{"formula": "tetragonal Mg3Rh4As", "sg": "I4/mmm, No. 139", "xc": "r2SCAN meta-GGA", "interband part of Im ε(ω) at a photon energy of 0.5 eV": 24, "interband part of Im ε(ω) at a photon energy of 0.75 eV": 24, "interband part of Im ε(ω) at a photon energy of 1 eV": 27, "interband part of Im ε(ω) at a photon energy of 1.25 eV": 23, "interband part of Im ε(ω) at a photon energy of 1.5 eV": 23, "interband part of Im ε(ω) at a photon energy of 2 eV": 23}
{"formula": "monolayer PtTe2 on TiN(100)", "xc": "r2SCAN+rVV10", "work of separation without relaxation [J m-2]": 0.800, "vertical distance between the monolayer and the surface [Å]": 3.008, "contact work function [eV]": 2.865, "shift of the vacuum level caused by the 2D overlayer [eV]": 1.479}
{"formula": "PtPdCu2", "case": "(110)-oriented slab, about 8 Å thick", "xc": "OFR2", "workfunction [eV]": 5.17}
{"formula": "trigonal Gd2YN3", "sg": "P-3m1, No. 164", "xc": "r2SCAN meta-GGA", "ΔEf [eV atom⁻¹]": -1.84}